RuI<sub>2</sub>Cl [Amm2] / r²SCAN+rVV10 / g(E<sub>F</sub>): 0.11 per eV per atom
Ga4As3P [P-43m], P vacancy / r²SCAN with HSE06 band edges (remark: further charges may be stable) / zero-phonon energy for hole capture at a centre of charge 0: 0.85 eV / E<sub>rel</sub> (h⁺ capture at q = 0): 0.45 eV / average phonon energy for hole capture in charge state 0: 14 meV / lower bound on the HR factor for hole capture at charge 0: 32.4 / classical NMP hole-capture barrier (initial charge state 0): 0.08 eV / free-to-bound emission peak (radiative hole capture, initial q = 0): 0.39 eV
gallium(III) nitride (GaN), beryllium at the gallium position paired with cadmium at the gallium position (BeGa–CdGa) / HSE (remark: the host may rearrange around Be_Ga–Cd_Ga(+1)) / pair binding energy for (Be<sub>Ga</sub>–Cd<sub>Ga</sub>)<sup>+1</sup> from Be<sub>Ga</sub><sup>0</sup> + Cd<sub>Ga</sub><sup>+1</sup> (energy cost of separating the pair): 0.88 eV
HgInAlTe<sub>4</sub> [I-4] / HSE / computed VBM–CBM gap: 1.76 eV
BaAgZnAlTe<sub>4</sub> [I-4] / r²SCAN+rVV10 / atomic volume: 31.4 Å³/atom
RaMgF4 [Cmc21] / r²SCAN / n-type DOS effective mass: 0.43 mₑ / N<sub>c</sub> at 300 K: 7.2e+18 cm⁻³ / energy difference between the first and second conduction bands: 1.75 eV / effective mass (holes): 5.8 mₑ / hole DOS effective mass: 6.4 mₑ / N<sub>v</sub> at 300 K: 4.1e+20 cm⁻³
BaLaMnSe4 [Cmcm] / HSE / computed single-spin-channel band gap: 1.67 eV
Pt<sub>5</sub>Pd<sub>2</sub>Zn [I4/mmm], gold at the platinum position (AuPt) (next to 8 Pt and 4 Zn), 1-in-25 replacement / HSE / energy of substitution: 0.74 eV
RbInGe<sub>2</sub>Br<sub>8</sub> [P-1] / r²SCAN+rVV10 / minimum Ge–Br interatomic distance: 2.45 Å / minimum In–Br interatomic distance: 2.54 Å / minimum Rb–Br interatomic distance: 3.40 Å
ZrO<sub>2</sub> covered by crystalline HfWN<sub>2</sub> / r²SCAN with HSE06 band edges (remark: a learned potential made the glass; doubtful) / barrier height Φ<sub>Bp</sub>: 3.583 eV
Tl<sub>2</sub>TeAt<sub>4</sub> [I4/mmm] / r²SCAN+rVV10 / energy above the ground-state hull: 49 meV per atom / calculated density: 7.53 g/cm^3 / formation energy with SOC: -0.213 eV atom⁻¹
ordered Ga<sub>0.875</sub>Al<sub>0.125</sub> [Fm-3m] / GGA-PBEsol / ΔE<sub>f</sub>: 0.02 eV atom⁻¹
LaY<sub>3</sub>S<sub>4</sub> [Cmmm] / r²SCAN / ΔE<sub>f</sub>: -2.29 eV atom⁻¹
BaLa7Mg5Nb3O24 [P1] / r²SCAN / average atomic basin volume of barium from Bader analysis: 20.8 Å³ / average atomic basin volume of lanthanum from Bader analysis: 18.1 Å³ / average atomic basin volume of magnesium from Bader analysis: 4.4 Å³ / average atomic basin volume of niobium from Bader analysis: 8.6 Å³ / average atomic basin volume of oxygen from Bader analysis: 13.1 Å³
Tl3ScSb2S6 [C2/m] / r²SCAN+rVV10 / V<sub>zz</sub> at the Sc nucleus: 0.75 ×10²¹ V/m² / Sc quadrupolar asymmetry parameter η<sub>Q</sub>: 0.35 / Sc NQCC (absolute value): 3.99 MHz / maximum scandium nuclear quadrupole resonance (NQR) frequency: 0.845 MHz / V<sub>zz</sub> at the Sb nucleus: -0.45 ×10²¹ V/m² / Sb quadrupolar asymmetry parameter η<sub>Q</sub>: 0.34
Mg2TaNb2O8 [P-1] / r²SCAN / 45 component of the elastic stiffness tensor in Voigt notation: 9.5 GPa / 46 component of the elastic stiffness tensor in Voigt notation: 6.3 GPa / 56 component of the elastic stiffness tensor in Voigt notation: 4.6 GPa
lutetium dititanate (Lu<sub>2</sub>Ti<sub>2</sub>O<sub>7</sub>) [C2/m], +1.5% uniaxial strain parallel to [001] / HSE / lattice constant a: 6.571 Å / lattice parameter b: 9.210 Å / unit-cell edge length c: 5.294 Å / calculated density: 5.888 g/cm^3 / mean nearest-neighbour (NN) spacing: 1.891 Å / shortest Lu–neighbor distance in the first coordination shell: 2.169 Å; vs expt.: unstrained Lu2Ti2O7 (Fd-3m): density 7290 kg/m³
Ag<sub>2</sub>GaAlO<sub>4</sub> [P-3m1], oxygen-site vacancy (VO), Wyckoff position 2d (1/3, 2/3, 0.08) / r²SCAN with HSE06 band edges (remark: further charges may be stable) / luminescence band width at 300 K for capture of a hole by the defect with charge 0: 0.43 eV
CaInGe [P3m1] / HSE / computed VBM–CBM gap: 0.00 eV
Y4Au3Zn [P4/mmm] / HSE (remark: doubtful: it includes the strain energy of another functional's geometry) / ΔE<sub>f</sub>: -0.78 eV atom⁻¹
Mn<sub>3</sub>FeRh<sub>4</sub> [Pmmm] / r²SCAN / partial DOS of Mn 3d states at E<sub>F</sub> per eV and Mn atom: 0.27 / partial DOS of Fe 3d states at E<sub>F</sub> per eV and Fe atom: 0.12 / partial DOS of Rh 4d states at E<sub>F</sub> per eV and Rh atom: 0.39
C<sub>12</sub>H<sub>20</sub>ClN<sub>5</sub> [P-1] / r²SCAN+rVV10 / hole effective mass at 9° from [101]: 7.6 mₑ / m<sub>h</sub>* (5° from b): 17 mₑ / hole effective mass at 14° from [10−1]: 25 mₑ
Pd<sub>3</sub>Zn<sub>5</sub> [Fmmm] / r²SCAN / mean ε2 over 800–2500 nm (interband only, no Drude term): 28
Ba<sub>3</sub>SrIr [Cc] / r²SCAN+rVV10 / maximum ρλ over the transport axes: 85.9 ×10⁻¹⁶ Ω m² / current spin polarisation P: -3 %
ZrIBr [P2<sub>1</sub>/m] / r²SCAN+rVV10 / hole DOS effective mass: 1.3 mₑ / N<sub>v</sub> at 300 K: 3.9e+19 cm⁻³ / energy separation between the two highest valence bands: 0.54 eV
CrH2 [I4/mmm] / r²SCAN / L* (CIELAB colour): 74 / color coordinate a*: 0.00 / CIE b*: 6 / CIELAB chroma C*: 6
LiBaLaTe3 [Cmcm] / r²SCAN+rVV10 / Ba NQCC (absolute value): 22.3 MHz / maximum barium nuclear quadrupole resonance (NQR) frequency: 11.5 MHz / V<sub>zz</sub> at the La nucleus: 1.43 ×10²¹ V/m² / La quadrupolar asymmetry parameter η<sub>Q</sub>: 0.47 / La NQCC (absolute value): 7.14 MHz / maximum lanthanum nuclear quadrupole resonance (NQR) frequency: 1.49 MHz
In<sub>2</sub>SnTe<sub>4</sub> [I-4] / r²SCAN + SOC (remark: The undoped crystal's own electrons and holes change the coefficient by 10 μV/K or more up to 10¹⁹ per cm³ at 600 K and up to 10¹⁹ at 900 K, and the second set's often at heavier doping and lower temperature too. Those values, of which some even have their sign reversed, hang on the gap, and on giving electrons and holes the same relaxation time. r2SCAN usually makes a gap too narrow. HSE06 gives these bands a gap of 0.66 eV) / intrinsic conductivity normalised by the relaxation time τ at 300 K: 0.00061 ×10¹⁸ per Ω m s / intrinsic conductivity normalised by the relaxation time τ at 600 K: 0.11 ×10¹⁸ per Ω m s / intrinsic conductivity normalised by the relaxation time τ at 900 K: 0.74 ×10¹⁸ per Ω m s
NaCaNpCl6 [P-31c] / r²SCAN+U / minimum Ca–Cl interatomic distance: 2.74 Å / minimum Np–Cl interatomic distance: 2.76 Å / minimum Na–Cl interatomic distance: 2.88 Å
AlScIn<sub>2</sub>N<sub>4</sub> [P2/m] / r²SCAN / directionally averaged hole effective mass (harmonic mean): 0.467 mₑ
AuGe<sub>3</sub>Te<sub>4</sub> [Imm2] / r²SCAN+rVV10 / Fermi-level DOS including spin-orbit effects: 0.30 per eV per atom
BaSrTa2O7 [Immm], (100) surface, ending in BaSrTa2O7 over BaSrTa2O7 / r²SCAN / computed energy gap at the surface: 2.05 eV